Computed values

In3BN2Sb2 (Pm) was studied in r2SCAN+D3(BJ), where its unit-cell volume equals 164.9 Å³, its number of atoms in the cell equals 8 and its volume per atom equals 20.61 Å³.

Within r²SCAN, In4CaNa (P-6m2, no. 187) is found to have a unit-cell volume (6 atoms) of 160.4 Å³.

Within MACE-MPA-0 (machine-learned potential), AlZnAgSc (F-43m, no. 216) is found to have a unit-cell volume of 275.0 Å³ and a number of formula units Z of 4.

TaGaO4 (I41/a, no. 88) was studied in r²SCAN, where its unit-cell volume equals 239.0 Å³ and its number of atoms in the cell equals 24.

Tb5O10Se2Cl3 (C2/m, no. 12) was studied in HSE, where its unit-cell volume (40 atoms) equals 658.0 Å³.

Mg4Y2C3Se (P-3m1, no. 164) was studied in r²SCAN, where its unit-cell volume (Z = 1) equals 160.4 Å³ and its volume per atom equals 16.04 Å³.

HgNiF6 (R-3, no. 148) was studied in GGA-PBEsol, where its unit-cell volume (hexagonal axes) equals 307.2 Å³ and its number of formula units Z equals 3.

Within r2SCAN+D3(BJ), Hg2Cd3SeTe4 (Imm2, no. 44) is found to have a unit-cell volume of 668.8 Å³ and a number of atoms in the cell of 20.

HfLa2CaO6 (R-3, no. 148) was studied in MS2, where its unit-cell volume (hexagonal axes, Z = 3) equals 434.3 Å³ and its volume per atom equals 14.48 Å³.

Within r²SCAN, Rh6CrW (P-6m2, no. 187) is found to have a unit-cell volume (Z = 1) of 110.5 Å³.

Within r²SCAN, Be4CuPt (F-43m, no. 216) is found to have a unit-cell volume (Z = 4) of 225.4 Å³.

BaPb (Cmcm) was studied in GGA-PBEsol, where its unit-cell volume (Z = 4) equals 322.1 Å³.

RbCdBr3 (P63mc) was studied in r²SCAN, where its unit-cell volume equals 338.8 Å³ and its number of formula units Z equals 2.

PdCs3Cl7 (P4/mbm, no. 127) was studied in r2SCAN+rVV10, where its unit-cell volume equals 683.5 Å³ and its number of atoms in the cell equals 22.

Within r2SCAN+SOC, SnCuAu2Sr (I-4m2, no. 119) is found to have a unit-cell volume of 223.4 Å³ and a number of atoms in the cell of 10.

Sc2SnTe4 (F222, no. 22) was studied in r²SCAN, where its unit-cell volume (Z = 4) equals 875.1 Å³.

CsCl-type MgPd (Pm-3m) was studied in PET-MAD-S 1.6 (machine-learned potential), where its unit-cell volume equals 31.39 Å³, its number of formula units Z equals 1 and its volume per atom equals 15.69 Å³.

Within SCAN, PdHfGe (P-6m2, no. 187) is found to have a unit-cell volume of 49.47 Å³ and a number of formula units Z of 1.

Within PET-MAD-S 1.6 (machine-learned potential), GeSeO (P31, no. 144) is found to have a unit-cell volume (9 atoms) of 190.2 Å³ and a volume per atom of 21.14 Å³.

Within r²SCAN, GeMo2N4 (R3m, no. 160) is found to have a unit-cell volume (hexagonal axes, Z = 6) of 452.3 Å³.

Within r2SCAN+rVV10, CuS (R-3m, no. 166) is found to have a unit-cell volume (hexagonal axes) of 597.2 Å³ and a number of atoms in the cell of 36.

Ba2LiNF2 (Immm, no. 71) was studied in r²SCAN, where its unit-cell volume (Z = 2) equals 251.6 Å³ and its volume per atom equals 20.97 Å³.

Ni2AsBr (P-4m2, no. 115) was studied in WC, where its unit-cell volume equals 71.21 Å³ and its number of atoms in the cell equals 4.

Within r2SCAN+rVV10, NOPF6 (R3, no. 146) is found to have a unit-cell volume (hexagonal axes) of 309.4 Å³ and a number of atoms in the cell of 27.